According to r2SCAN, NbV<sub>2</sub>Al (Fm-3m, No. 225) has a root-mean-square displacement of Nb along one axis at 0 K of 0.033 Å, a root-mean-square displacement of V along one axis at 0 K of 0.041 Å and a root-mean-square displacement of Al along one axis at 0 K of 0.048 Å.
At the r²SCAN with HSE06 band edges level, the point defect V<sub>O</sub> in BiScO<sub>3</sub> (R3c, No. 161) (remark: further charges may be stable) shows a (2+/0) transition level above the valence band of 2.62 eV, a (2+/0) transition level below the conduction band of 1.66 eV, a (0/2−) transition level above the valence band of 3.28 eV and a (0/2−) transition level below the conduction band of 1.00 eV.
According to r²SCAN+rVV10, a MnGa(110)/Li<sub>3</sub>N(10-10) stack (remark: this method failed a lab check: work of separation) has an ideal work of separation (W<sub>sep</sub>) of 1.47 J m-2.
At the HSE06+BSE level, Na<sub>2</sub>TaBiO<sub>6</sub> (R3, No. 146) (-0.8% (0001) biaxial strain) shows an electron–hole binding energy of the lowest direct excitonic state of 0.391 eV and a refractive index n at 589 nm with electron-hole interaction of 2.449.
At the r²SCAN with HSE06 band edges level, the point defect Ti<sub>i</sub> in SrTiO<sub>3</sub> (P4mm, No. 99) (remark: further charges may be stable; By its imaginary polar vibration the perfect crystal would distort at 0 K, and these numbers are for the undistorted form) shows a (4+/3+) transition level above the valence band of 2.55 eV.
According to r²SCAN+rVV10, KTlHg<sub>2</sub>Cl<sub>8</sub> (P-1, No. 2) has an EFG V<sub>zz</sub> (K) of -1.99 ×10²¹ V/m², a potassium electric field gradient (EFG) asymmetry parameter of 0.30, an absolute value of the nuclear quadrupole coupling constant of potassium of 2.90 MHz, a maximum potassium nuclear quadrupole resonance (NQR) frequency of 1.47 MHz, an EFG V<sub>zz</sub> (Tl) of 39.5 ×10²¹ V/m² and a thallium electric field gradient (EFG) asymmetry parameter of 0.62.
At the r²SCAN shifted to the HSE06 gap level, SrSnO3 (R-3c) shows a zero-frequency electronic refractive index of 1.92, an optical dielectric constant of 3.69, a refractive index n (λ = 589 nm) of 1.96, a birefringence Δn at long wavelengths of 0.024, a 589 nm birefringence of 0.025 and an Abbe number V<sub>d</sub> of 33.
According to r2SCAN, Ta<sub>5</sub>Nb<sub>4</sub>W (P4/mmm, No. 123) has a bulk elastic modulus of 199 GPa.
At the r2SCAN level, Ta<sub>2</sub>RuPt (C2/m, No. 12) shows a plasma frequency ω<sub>p</sub> of 4.55 eV, a √⟨v_F²⟩ of 4.34 ×10⁵ m/s, an interconnect figure of merit ρλ of 11.1 ×10⁻¹⁶ Ω m², a lowest Drude plasma frequency of 3.43 eV, a maximum Drude plasma frequency of 5.94 eV and a figure of merit ρλ along the optimal transport axis of 6.67 ×10⁻¹⁶ Ω m².
At the r2SCAN level, ordered BaIn<sub>1.5</sub>Ga<sub>0.5</sub> (Cm, No. 8) shows a ΔE<sub>f</sub> of -0.6 eV per atom.
At the r²SCAN+rVV10 level, RbEuGeS<sub>4</sub> (P2<sub>1</sub>, No. 4) shows a calculated energy band gap of 0.0 eV.
According to r²SCAN+rVV10, C<sub>20</sub>H<sub>15</sub>N<sub>3</sub>O<sub>2</sub> (P-1, No. 2) has a per-atom electron population of the occupied N(2p) states of 3.6 and a normalized first moment of the occupied N 2p projected density of states about the VBM of -4.73 eV.